DFT results

r²SCAN gives HfMo [Imma] an absorption of a small sphere in water (400 to 700 nm) of 10 μm²/μm³ and an absorption of a small sphere in water (700 to 1350 nm) of 5.8 μm²/μm³. r²SCAN gives Nb14PdPt [Cmmm] an absorption of a small sphere in water (400 to 700 nm) of 13 μm²/μm³ and an absorption of a small sphere in water (700 to 1350 nm) of 3.0 μm²/μm³. r2SCAN+rVV10 gives In3Te [Imm2] an absorption of a small sphere in water (400 to 700 nm) of 9.5 μm²/μm³ and an absorption of a small sphere in water (700 to 1350 nm) of 3.8 μm²/μm³. r²SCAN predicts that NiRhBi2 [P-3m1] has an absorption of a small sphere in water (400 to 700 nm) of 16 μm²/μm³ and an absorption of a small sphere in water (700 to 1350 nm) of 4.5 μm²/μm³. r²SCAN gives MgTaFe4 [F-43m] an absorption of a small sphere in water (400 to 700 nm) of 13 μm²/μm³ and an absorption of a small sphere in water (700 to 1350 nm) of 4.1 μm²/μm³. r²SCAN gives ScAg2Al [Fm-3m] an absorption of a small sphere in water (400 to 700 nm) of 18 μm²/μm³ and an absorption of a small sphere in water (700 to 1350 nm) of 5.8 μm²/μm³. r²SCAN gives La2Ga3 [Cmce] an absorption of a small sphere in water (400 to 700 nm) of 14 μm²/μm³ and an absorption of a small sphere in water (700 to 1350 nm) of 4.5 μm²/μm³. r²SCAN gives BaIn2Ge [Cmcm] an absorption of a small sphere in water (400 to 700 nm) of 15 μm²/μm³ and an absorption of a small sphere in water (700 to 1350 nm) of 5.0 μm²/μm³. r²SCAN gives U3Fe2Si7 [Cmmm] an absorption of a small sphere in water (400 to 700 nm) of 12 μm²/μm³ and an absorption of a small sphere in water (700 to 1350 nm) of 3.9 μm²/μm³. r²SCAN gives Ca2Cu4ZnGa3 [P-4m2] an absorption of a small sphere in water (400 to 700 nm) of 28 μm²/μm³ and an absorption of a small sphere in water (700 to 1350 nm) of 3.4 μm²/μm³. r2SCAN+rVV10 gives SrAuBi2 [Cmcm] an absorption of a small sphere in water (400 to 700 nm) of 15 μm²/μm³ and an absorption of a small sphere in water (700 to 1350 nm) of 5.2 μm²/μm³. r²SCAN gives TiTaCrCo [F-43m] an absorption of a small sphere in water (400 to 700 nm) of 9.3 μm²/μm³ and an absorption of a small sphere in water (700 to 1350 nm) of 3.6 μm²/μm³. r²SCAN predicts that Sc2BiO [P4/nmm] has an absorption of a small sphere in water (400 to 700 nm) of 13 μm²/μm³ and an absorption of a small sphere in water (700 to 1350 nm) of 8.4 μm²/μm³. r²SCAN predicts that NiIr4 [I4/m] has an absorption of a small sphere in water (400 to 700 nm) of 6.8 μm²/μm³ and an absorption of a small sphere in water (700 to 1350 nm) of 1.9 μm²/μm³. r²SCAN gives LaYMg [I4mm] an absorption of a small sphere in water (400 to 700 nm) of 19 μm²/μm³ and an absorption of a small sphere in water (700 to 1350 nm) of 5.4 μm²/μm³. r²SCAN predicts that Gd2FeCoSi2 [P-4m2] has an absorption of a small sphere in water (400 to 700 nm) of 18 μm²/μm³ and an absorption of a small sphere in water (700 to 1350 nm) of 6.9 μm²/μm³. r²SCAN gives MnRuBe4 [F-43m] an absorption of a small sphere in water (400 to 700 nm) of 9.7 μm²/μm³ and an absorption of a small sphere in water (700 to 1350 nm) of 5.1 μm²/μm³. r²SCAN gives YAg6Al6 [Immm] an absorption of a small sphere in water (400 to 700 nm) of 12 μm²/μm³ and an absorption of a small sphere in water (700 to 1350 nm) of 4.9 μm²/μm³. r²SCAN predicts that Pd3Au2Sn [Cmmm] has an absorption of a small sphere in water (400 to 700 nm) of 22 μm²/μm³ and an absorption of a small sphere in water (700 to 1350 nm) of 5.3 μm²/μm³. r²SCAN gives Zr6CoSn2 [P-62m] an absorption of a small sphere in water (400 to 700 nm) of 15 μm²/μm³ and an absorption of a small sphere in water (700 to 1350 nm) of 5.0 μm²/μm³. r²SCAN gives AuSn3 [I-42m] an absorption of a small sphere in water (400 to 700 nm) of 6.8 μm²/μm³ and an absorption of a small sphere in water (700 to 1350 nm) of 1.7 μm²/μm³. r²SCAN gives HfZrNiCu [Amm2] an absorption of a small sphere in water (400 to 700 nm) of 16 μm²/μm³ and an absorption of a small sphere in water (700 to 1350 nm) of 4.9 μm²/μm³. r²SCAN gives LaPd2P2 [I4/mmm] an absorption of a small sphere in water (400 to 700 nm) of 15 μm²/μm³ and an absorption of a small sphere in water (700 to 1350 nm) of 7.6 μm²/μm³. r²SCAN gives Ti3SnO [Cmcm] an absorption of a small sphere in water (400 to 700 nm) of 16 μm²/μm³ and an absorption of a small sphere in water (700 to 1350 nm) of 5.2 μm²/μm³.